Al3PtRu2 (space group No. 123) by r2SCAN meta-GGA -> ρ_0λ along c 22.82 10⁻¹⁶ Ω m²